HSE06 predicts that hexagonal YScCSe (No. 186) has a lowest zone-center optical phonon frequency (negative if imaginary) of 82.11 cm⁻¹.
r2SCAN gives tetragonal W9Tc11Zn3Si37 (No. 75) a shear elastic modulus of 161 GPa and an E-modulus of 391 GPa.
r2SCAN+U predicts that orthorhombic FeOF (No. 26) has a theoretical direct gap Eg^dir of 2.80 eV.
MACE-MPA-0 (machine-learned potential) predicts that TaVPd2Al2 (P-4m2) has a stiffness matrix element C44 of 22.54 GPa, a ν_VRH of 0.393, a polycrystalline longitudinal sound velocity of 4.391 km s⁻¹, a transverse sound velocity vt of the polycrystalline aggregate of 1.841 km s⁻¹ and a Debye temperature (elastic) of 238.0 K.
r2SCAN+rVV10 predicts that IBrCl2 (P-1) has a theoretical bandgap energy of 1.6 eV.
r2SCAN with spin–orbit coupling gives holes in SrCaS2 (R-3m) a (S²σ/τ)_max at T = 300 K of 9.8 ×10¹⁰ W/(m K² s), a (S²σ/τ)_max at T = 600 K of 32 ×10¹⁰ W/(m K² s) and a (S²σ/τ)_max at T = 900 K of 57 ×10¹⁰ W/(m K² s).
vdW-DF2 gives the neutral nitrogen interstitial (N_i) in tetragonal CaNi8 (No. 139) (27 atoms per supercell, pure elements as reference) (remark: doubtful: it includes the strain energy of another functional's geometry) a defect formation enthalpy ΔHf of 0.9 eV.
r2SCAN gives Cu2MgSiSe2S2 (Fmm2) (at 600 K) a phonon thermal conductivity of 2.5 W/m·K, a monoisotopic lattice thermal conductivity of 2.5 W/m·K, a κ_lat (grain size 100 nm) of 1.6 W/m·K, a phonon thermal diffusivity of 1.2 mm²/s, a heat capacity at constant volume (Cv) of 2.00 MJ/(m³ K) and an anharmonic phonon line width in % of frequency (heat-capacity-weighted average) of 5.8.
r2SCAN with HSE06 band edges gives an arsenic-on-silicon antisite (AsSi) in monoclinic CdSiAsP (No. 9) (in the growth regime where the defect forms most readily) a formation energy for EF in the middle of the band gap of 1.14 eV.
r2SCAN gives monoclinic Gd5O4(SeO3)2Cl3 (No. 12) a net magnetization of 0.0 μB per atom.
r2SCAN+U predicts that Ba3Sn2MoO9 (C2/m) has an avg. Bader vol. (Ba) of 21.5 Å3, an avg. Bader vol. (Sn) of 9.5 Å3, an avg. Bader vol. (Mo) of 10.4 Å3 and an avg. Bader vol. (O) of 12.9 Å3.
r2SCAN+rVV10 with HSE06 band edges gives Aea2 Si2CN4(100) on Pm-3m Ca3BiN(100), fit 2 an Ev(Si2CN4) - Ev(Ca3BiN) of -3.66 eV and an Ec(Si2CN4) - Ec(Ca3BiN) of 1.40 eV.
a learned potential, on a structure that the potential relaxed and DFT didn't predicts that Ni4Hg2ZnAl2 (I4/mmm) has a volume of the MLFF-optimized structure without DFT optimization of 13.47 A^3/atom, a ΔEf with both energy and relaxation from an ML potential instead of DFT of -0.353 eV atom⁻¹ and a ML-potential decomposition energy (negative if stable, structure relaxed by the potential and not by DFT) of 44 meV per atom.
r2SCAN gives tetragonal V2NiGa (No. 123) an electric field gradient Vzz at V of -0.62 ×10²¹ V/m², an EFG asymmetry (V) of 0.89, a modulus of the vanadium nuclear quadrupole coupling e²Qq/h of 0.781 MHz, a V NQR frequency ν_NQR (highest line) of 0.153 MHz, an electric field gradient Vzz at Ni of -3.46 ×10²¹ V/m² and an EFG asymmetry (Ni) of 0.00.
r2SCAN predicts that YS2 (P21/c) has a frequency of the strongest IR mode of 221 cm⁻¹, an intensity of the strongest IR band of 385 km/mol, an IR intensity summed over all modes of 1436 km/mol and a largest ωLO among the polar modes of 319 cm⁻¹.
HSE06 gives Ba2FeOsO6 (R-3m) a theoretical bandgap energy of 2.2 eV.
HSE06 gives orthorhombic Cu2SnSiO6 (No. 25) (under +2.25% shear between [100] and [010]) (remark: not the ground state) a theoretical bandgap energy of 2.8 eV.
HSE06 gives fluorine replacing oxygen (FO) in amorphous Hf33.33O66.67 (mean across sites) (remark: this method failed its lab check; a learned potential made the glass; the carrier often lies away from the defect) a (+1/0) level relative to the valence band maximum of 4.89 eV and a (+1/0) level's depth below the conduction band minimum of 0.73 eV.
r2SCAN gives tetragonal BaPtTe (No. 109) a lowest zone-center optical phonon frequency (negative if imaginary) of 38.08 cm⁻¹.
r2SCAN gives tetragonal LuAg2 (No. 139) a 11 component of the elastic stiffness tensor in Voigt notation of 115 GPa, a 12 component of the elastic stiffness tensor in Voigt notation of 83.8 GPa, a 13 component of the elastic stiffness tensor in Voigt notation of 68.8 GPa, a 33 component of the elastic stiffness tensor in Voigt notation of 158 GPa, a 44 component of the elastic stiffness tensor in Voigt notation of 42.2 GPa and a 66 component of the elastic stiffness tensor in Voigt notation of 75.0 GPa.
HSE06 predicts that hafnium replacing yttrium (HfY) in cubic Y(BH4)3 (No. 226) has a (+1/0) level relative to the valence band maximum of 4.75 eV and a (+1/0) level's depth below the conduction band minimum of 1.14 eV.
r2SCAN+rVV10 with HSE06 band edges predicts that an indium-on-silver antisite (InAg) in tetragonal AgInGeTe4 (No. 82) (in the growth regime where the defect forms most readily) has a formation energy for EF in the middle of the band gap of 1.20 eV.
r2SCAN+rVV10 gives the (2 0 -1) surface plane of monoclinic Bi4Fe2O9 (No. 5) (remark: perhaps lowered by a distortion) a γ_surf of 0.7 J m-2.
r2SCAN gives orthorhombic ScMgGa3 (No. 63) a R at λ = 450 nm of 63 %, a R at λ = 550 nm of 58 %, a R at λ = 633 nm of 62 % and a R at λ = 650 nm of 63 %.